Calculated properties

Within r²SCAN+U, rhombohedral NiAsO3 (R3, #146) is found to have a volume of the conventional unit cell (hexagonal axes, 30 atoms) of 310.5 Å³. Within r²SCAN, tetragonal Pd5Pt4 (I4/mmm, #139) is found to have a volume of the conventional unit cell (18 atoms) of 274.0 Å³. Within PW91, BiCu (P63/mmc) is found to have a volume of the conventional unit cell (4 atoms) of 87.58 Å³. rhombohedral Sn9Si (R3m, #160) was studied in GFN1-xTB (tight binding), where its volume of the conventional unit cell (hexagonal axes, 30 atoms) equals 987.8 Å³ and its volume per atom equals 32.93 Å³. cubic Ra2PbTeO6 (Fm-3m, #225) was studied in r²SCAN+rVV10, where its volume of the conventional unit cell equals 662.6 Å³ and its number of atoms in the cell equals 40. tetragonal FrLiHgSe2 (I-4m2, #119) was studied in r²SCAN, where its volume of the conventional unit cell (10 atoms) equals 295.6 Å³ and its volume per atom equals 29.56 Å³. Within PET-MAD-S 1.6 (machine-learned potential), orthorhombic C5Ge2Si3 (Imm2, #44) is found to have a volume of the conventional unit cell of 253.3 Å³ and a number of formula units Z of 2. monoclinic NbVCl4 (P2/c, #13) was studied in r²SCAN+U+rVV10, where its volume of the conventional unit cell equals 258.0 Å³, its number of atoms in the cell equals 12 and its volume per atom equals 21.50 Å³. Within r²SCAN, hexagonal ScTa3O6 (P-62m, #189) is found to have a volume of the conventional unit cell of 119.4 Å³ and a number of atoms in the cell of 10. tetragonal ScTi5W2Zn4 (I4/mmm, #139) was studied in r²SCAN, where its volume of the conventional unit cell equals 388.8 Å³ and its number of atoms in the cell equals 24. orthorhombic perovskite LaYO3 was studied in r²SCAN+rVV10, where its volume of the conventional unit cell equals 302.8 Å³ and its number of formula units Z equals 4. tetragonal KMgAs (P4/nmm, #129) was studied in GGA-PBEsol, where its volume of the conventional unit cell (Z = 2) equals 158.5 Å³ and its volume per atom equals 26.41 Å³. tetragonal AuPd4 (I4/mmm, #139) was studied in HSEsol, where its volume of the conventional unit cell (Z = 2) equals 150.2 Å³ and its volume per atom equals 15.02 Å³. orthorhombic Ta2NbW3Mo6 (Immm, #71) was studied in PET-OMat-S (machine-learned potential), where its volume of the conventional unit cell (24 atoms) equals 393.1 Å³. Within r²SCAN+rVV10, triclinic Bi2IrO7 (P-1, #2) is found to have a volume of the conventional unit cell of 1060 Å³ and a number of atoms in the cell of 80. Within HSE, hexagonal ScRuGa (P-62m, #189) is found to have a volume of the conventional unit cell of 145.3 Å³ and a number of formula units Z of 3. trigonal Mg2SSe (P3m1, #156) was studied in DFT-LDA, where its volume of the conventional unit cell equals 96.42 Å³ and its number of atoms in the cell equals 4. orthorhombic BaCuInS3 (Cmcm, #63) was studied in r²SCAN, where its volume of the conventional unit cell equals 533.3 Å³ and its number of formula units Z equals 4. hexagonal Mg3La3Pt2Ag (P-62m, #189) was studied in PET-OMat-S (machine-learned potential), where its volume of the conventional unit cell (9 atoms) equals 220.4 Å³ and its volume per atom equals 24.49 Å³. TiSn3O5 (I4/mmm) was studied in r²SCAN+rVV10, where its volume of the conventional unit cell (36 atoms) equals 602.6 Å³. rhombohedral Ag2GeWO6 (R-3, #148) was studied in r²SCAN, where its volume of the conventional unit cell (hexagonal axes) equals 327.6 Å³, its number of atoms in the cell equals 30 and its volume per atom equals 10.92 Å³. Sc4RhAl3 (Im-3m) was studied in r²SCAN, where its volume of the conventional unit cell equals 296.0 Å³ and its number of atoms in the cell equals 16. Within Stillinger-Weber (force field), orthorhombic Zn6Te5S (I222, #23) (remark: doubtful: it relaxed to a cell whose proportions differ from the given one's by over 8%) is found to have a volume of the conventional unit cell (Z = 2) of 620.7 Å³. cubic Ga3AlN4 (P-43m, #215) was studied in PET-OMat-S (machine-learned potential), where its volume of the conventional unit cell (8 atoms) equals 91.75 Å³.